Simulation summary

Mg8Hg8Zn15BeSe32 [P-4] was studied in HSEsol, where its conventional cell volume (64 atoms) equals 1567 Å³ and its volume per atom equals 24.48 Å³.
Within r²SCAN, AgPSe [Pnma] is found to have a unit cell volume (Z = 4) of 273.6 Å³.
the cesium copper fluoride CsCuF3 [P4/mbm] was studied in r2SCAN+rVV10, where its unit cell volume (10 atoms) equals 156.6 Å³.
Within PBE, Mg3SnPb2S3Se3 [Cm] is found to have a unit-cell volume (Z = 2) of 567.9 Å³.
L12 Ni3Sn [Pm-3m] was studied in MS-B86bl, where its unit cell volume equals 50.14 Å³ and its number of atoms in the cell equals 4.
CdHe2TiF6 [Fm-3m] was studied in r²SCAN, where its unit-cell volume equals 546.7 Å³ and its number of formula units Z equals 4.
Within r²SCAN, the barium silver fluoride Ba2AgF6 [Cmce] is found to have a volume of the conventional unit cell of 588.2 Å³, a number of formula units Z of 4 and a volume per atom of 16.34 Å³.
Within PBEsol, Ir3Rh [P4/mmm] is found to have a unit cell volume of 55.65 Å³ and a number of formula units Z of 1.
Within PET-OMat-S (machine-learned potential), Nb2Zr3Al intermetallic [R32] is found to have a unit cell volume (hexagonal axes, 18 atoms) of 366.9 Å³ and a volume per atom of 20.38 Å³.
the scandium uranium sulfide Sc3US4 [R-3m] was studied in r2SCAN+rVV10, where its cell volume V (hexagonal axes, 24 atoms) equals 442.3 Å³.
Within LDA, L10 AgPd is found to have a unit cell volume (2 atoms) of 30.12 Å³.
Within PBEsol, CuGa2AsSe2 [I-4m2] is found to have a cell volume V (Z = 2) of 263.5 Å³ and a volume per atom of 21.96 Å³.